compound & symmetry & system & method & result \\
\hline
HoBi$_2$O$_4$Br & P4/mmm, tetragonal & - & DFT-r2SCAN & r.m.s. amplitude of thermal vibration of Br along the c-axis at T = 298 K 0.129 angstrom; 298 K rms displacement ⟨u_⊥c²⟩^(1/2) of bromine atoms 0.116 angstrom \\
NiMn$_2$S$_4$ & Fd$\bar{3}$m, cubic & - & DFT-r2SCAN & fractional change in magnetic moment per fractional change in volume 1.12; K 76.9 GPa \\
CsGeH & P2$_1$/m, monoclinic & - & r²SCAN+rVV10 shifted to the HSE06 gap & refractive index extrapolated to infinite wavelength 2.64; high-frequency dielectric constant 6.99; real refractive index (589 nm) 3.11; optical anisotropy Δn in the long-wavelength limit 0.821; birefringence (λ = 589 nm) 1.638; direct-transition absorption onset at α = 1 × 10⁴ cm⁻¹ 1.45 eV \\
Ag$_3$CoAl$_4$ & P4/mmm, tetragonal & - & optB86b-vdW+SOC & D(E) averaged from about 0.2 eV below to about 0.2 eV above E$_F$ 0.399 states/eV per atom; largest local magnetic moment (spin contribution) 0.553 μ_B; magnitude of the largest atomic orbital magnetic moment 0.024 μ_B \\
ZrNbCN & Pmma, orthorhombic & +1% (001) biaxial strain & TM & optical reflectivity at a wavelength of 589 nm 35.97 %; real refractive index (589 nm) 2.480; extinction coefficient k at 589 nm 1.839; real refractive index (193 nm) 2.077; extinction coefficient k at 193 nm 2.226 \\
I4/mmm WSi2(101) on I-42d ZnGeP2(110) & - & - & r²SCAN+rVV10 & shortest distance across the interface 2.25 angstrom; interfacial dipole 0.424 eV \\
interface between Na(110) and rock salt-structured TaN(001) & - & - & r²SCAN+rVV10 & contact angle θ 0 °; interfacial distance 2.36 angstrom \\
hexagonal MoS$_2$(0001) deposited on Ca$_2$V$_2$O$_7$(001) & - & - & r²SCAN+rVV10 with HSE06 band edges & valence band lineup (film measured from the substrate) 1.89 eV; conduction band lineup (film measured from the substrate) -1.18 eV \\